Computed values

## trigonal SrMn₂N₂ in P3̄m1
r²SCAN+rVV10 results
volume of the conventional unit cell (5 atoms): 68.30 Å³

## cubic TiAg₂Al in Fm3̄m
HSE06 results
volume of the conventional unit cell: 263.9 Å³
number of formula units Z: 4

## CuZn2GaS4 in I-42m
PET-OMAD-S (machine-learned potential) results
volume of the conventional unit cell: 299.6 Å³
number of formula units Z: 2

## tetragonal Ta₂WOs in P4/mmm
r2SCAN results
volume of the conventional unit cell: 65.32 Å³
number of formula units Z: 1

## scheelite-type calcium molybdate in I4₁/a
HSE06 results
volume of the conventional unit cell: 315.6 Å³
number of atoms in the cell: 24

## monoclinic Zn₂Nb₂Se₅ in C2/m
r²SCAN+rVV10 results
volume of the conventional unit cell (Z = 2): 379.4 Å³
volume per atom: 21.08 Å³

## orthorhombic titania (TiO₂) in Pnma
Buckingham (force field) results
remark: doubtful: it relaxed to a cell whose proportions differ from the given one's by over 8%
volume of the conventional unit cell: 205.3 Å³
number of formula units Z: 4

## tetragonal Be₂SeTe in I4̄2d
PBEsol results
volume of the conventional unit cell (16 atoms): 310.3 Å³
volume per atom: 19.40 Å³